Calculated properties

When Mg5Pt2Bi2 (Cmce) is calculated with r2SCAN, the ΔH$_{f}$ is -0.50 eV per atom.

We ran r2SCAN with HSE06 band edges on Nb$_{Mo}$ in beta-RbNdMo$_{2}$O$_{8}$ and found that its 0–0 transition energy for electron capture starting from charge state 0 is 3.67 eV.

We ran HSE06 on orthorhombic Li$_{2}$SiSe$_{3}$ (Imm2) and found that its minimum optical phonon frequency ω$_{min}$ at the Γ point (imaginary modes negative) is 57.68 cm⁻¹.

When interstitial Al diffusion in monoclinic ZrO$_{2}$ (triply positive) is calculated with CCSD(T) embedded in RPA+ (remark: this method missed its lab check), the diffusion barrier in the (1 0 0) plane is 2.44 eV.

We ran r2SCAN with spin–orbit coupling on tetragonal Hf$_{5}$FeZn$_{4}$ (P4/mmm) and found that its magnetic anisotropy energy density is 0.76 MJ/m³ and its E$_{MAE}$ is 0.82 meV per magnetic atom.

When NbAs$_{2}$(001) (C2/m) on top of HfGeTe$_{4}$(010) (Cmc2$_{1}$) is calculated with r2SCAN+rVV10 (remark: this method failed a lab check: work of separation), the work of separation is 1.20 J m-2.

We ran r2SCAN with spin–orbit coupling on holes in BaAu2GeSeS3 (P1) (remark: The undoped crystal's own electrons and holes change the coefficient by 10 μV/K or more up to 10¹⁸ per cm³ at 900 K, and the second set's often at heavier doping and lower temperature too. Those values hang on the gap, and on giving electrons and holes the same relaxation time. r2SCAN usually makes a gap too narrow. HSE06 gives these bands a gap of 1.44 eV) and found that its thermopower at 900 K for a doping level of 1e+18 cm⁻³ is 549 μV K⁻¹, its thermopower at 900 K for a doping level of 1e+19 cm⁻³ is 378 μV K⁻¹, its thermopower at 900 K for a doping level of 1e+20 cm⁻³ is 189 μV K⁻¹ and its thermopower at 900 K for a doping level of 1e+21 cm⁻³ is 55 μV K⁻¹.

When monoclinic BaCaTiF$_{7}$ (P2$_{1}$/c) is calculated with r2SCAN+U shifted to the HSE06 gap, the direct absorption edge (α = 1 μm⁻¹) is 7.32 eV, the calculated onset–gap separation (E$_{onset}$ − E$_{gap}$) is 3.87 eV, the direct absorption edge (α = 10 μm⁻¹) is 8.41 eV, the α$_{direct}$ at λ = 589 nm is 0.00 per μm and the ideal PCE at 0.5 μm absorber thickness (direct transitions only) is 0.1 %.